{"compound": "NbMo2ReS8", "space_group": "P-6m2", "method": "PBE+D3(BJ)", "total magnetic moment [μB per formula unit]": 0.42}
{"compound": "L12 PdCo₃", "method": "PBEsol", "magnetic moment [μB/formula unit]": 5.62}
{"compound": "α-rubidium azide", "space_group": "I4/mcm", "method": "HSEsol", "magnetic moment per formula unit [μB]": 0.00}
{"compound": "rock salt ytterbium monotelluride", "method": "PBE", "magnetic moment [μB/formula unit]": 0.00}
{"compound": "RuAl3Co2", "space_group": "P3m1", "method": "mTASK", "remark": "another spin order may be lower", "magnetic moment [μB/formula unit]": 4.79}
{"compound": "Sr3ZrO5", "space_group": "P4/mbm", "method": "r²SCAN+rVV10", "magnetic moment [μB/formula unit]": 0.00}
{"compound": "V₄C₃", "space_group": "Pm-3m", "method": "r²SCAN", "total magnetic moment per formula unit [μB]": 0.59}
{"compound": "manganese thiochromite", "space_group": "C2/m", "method": "r²SCAN", "total spin moment [μB per formula unit]": 0.00}
{"compound": "Ba5Ga5Pb", "space_group": "P-6m2", "method": "r²SCAN", "magnetic moment [μB/formula unit]": 0.00}
{"compound": "Cu₄₈GaSn₁₅", "space_group": "Fmm2", "method": "r²SCAN", "total magnetic moment [μB per formula unit]": 0.00}
{"compound": "MnCoO4", "space_group": "C2/m", "method": "HISS", "remark": "another spin order may be lower", "net moment per formula unit [μB]": 4.00}
{"compound": "Co₃SnGe₂", "space_group": "P-62m", "method": "r²SCAN", "total magnetic moment per formula unit [μB]": 0.00}
{"compound": "WFeSi", "space_group": "Ama2", "method": "r²SCAN", "net magnetic moment [μB per formula unit]": 0.00}
{"compound": "MnS2", "space_group": "P-3m1", "method": "LDA (VWN)", "remark": "other calculations of this phase find no net moment", "net magnetic moment [μB/formula unit]": 2.83}
{"compound": "LuY₄Co₄Al₃", "space_group": "Pmc2₁", "method": "r²SCAN", "magnetic moment per formula unit [μB]": 0.00}
{"compound": "Mg2Pd3Au", "space_group": "Cmmm", "method": "r²SCAN", "net moment per formula unit [μB]": 0.00}
{"compound": "NaCa₂AuBi₂", "space_group": "P3m1", "method": "r²SCAN", "magnetic moment per formula unit [μB]": 0.00}
{"compound": "Ta₂CTe₂", "space_group": "P6₃mc", "method": "rev-vdW-DF2", "magnetic moment per formula unit [μB]": 0.00}
{"compound": "LiY₃O₃N", "space_group": "Pm-3m", "method": "r²SCAN", "total spin moment per formula unit [μB]": 0.00}
{"compound": "Bi₁₂Se₁₉", "space_group": "P2₁/m", "method": "r²SCAN+rVV10", "magnetic moment [μB/formula unit]": 0.00}
{"compound": "Mn₃Co₄Ga", "space_group": "P4/mmm", "method": "PBEsol", "net moment [μB/formula unit]": 12.01}
{"compound": "Ta4FeTe4Se4", "space_group": "F-43m", "method": "PBEsol", "remark": "not the ground state", "net magnetic moment per f.u. [μB]": 4.05}
{"compound": "Cr₃RuRh₆", "space_group": "P2₁/m", "method": "r²SCAN", "total magnetic moment per formula unit [μB]": 0.00}
{"compound": "KNiP₃O₉", "space_group": "R3", "method": "PBE", "magnetic moment per formula unit [μB]": 2.00}